Simulation summary

tetragonal Y2Au4ZnSi3 (P-4m2) | r²SCAN | stiffness matrix element C11 186 GPa | stiffness matrix element C12 75.6 GPa | stiffness matrix element C13 106 GPa | stiffness matrix element C33 170 GPa | stiffness matrix element C44 42.9 GPa | stiffness matrix element C66 40.2 GPa
Sr2Sb2O7 (Imma), -2.4% biaxial strain in the (001) plane | r²SCAN | lowest q = 0 optical phonon frequency ν_opt (minus sign if imaginary) 51.71 1/cm | relative permittivity εr (electronic contribution, averaged over directions) 3.636 | mean long-wavelength refractive index 1.907
tetragonal Ru2GaAl (P4/mmm) | PBEsol+DMFT | largest lasting magnetic moment of any d shell in the paramagnetic regime 0.147 μB | highest instantaneous on-site magnetic moment of the d electrons 1.439 μB | quasiparticle mass renormalization 1.215
P63/mmc Mo2GaC(10-12) on P4/nmm LaOCl(001) | r2SCAN+rVV10 (remark: this method failed a lab check: work of separation) | W_sep 0.621 J/m2
Fm-3m TaC(100) on R-3c Al2O3(01-12) | r2SCAN+rVV10 | closest atomic contact across the interface 2.26 Å | interfacial dipole 0.0347 eV
tetragonal SO3 (P-421c) | rev-vdW-DF2 | calculated bandgap 5.13 eV
(01-1) triclinic C2H7GdO8S surface (P-1), O-terminated, with H beneath | r2SCAN+rVV10 | Δz of surface O (positive away from the slab center) 0.04 Å
Mn2CoB2 (P4/mbm) | r²SCAN | magnetization M 1.39 Bohr magnetons per atom
rhombohedral Ti4Co3Ni (R-3m) | r²SCAN | free-carrier plasma energy without interband screening 3.35 eV | energy of the lowest-lying plasmon 8.55 eV | αs (opaque sample) 47 % | visible light transmission (VLT) through a 10 nm film 26 % | width of the photon-energy range with hyperbolic dispersion 0.00 eV | mean ε2 over 800–2500 nm (interband only, no Drude term) 29
tetragonal YCo2P2 (I4/mmm) | PBEsol+DMFT | largest lasting magnetic moment of any d shell in the paramagnetic regime 0.335 μB | highest instantaneous on-site magnetic moment of the d electrons 1.374 μB | quasiparticle mass renormalization 1.603
monoclinic UB2O6 (C2), ultrathin sheet, number of layers: 1 | r2SCAN+D3(BJ) | cleavage energy 0.37 J/m2
hexagonal ScAlCO (P63mc), missing Sc atom, growth conditions giving the lowest defect formation energy | r2SCAN with HSE06 band edges (remark: further charges may be stable) | defect formation enthalpy with the Fermi energy at midgap 4.75 eV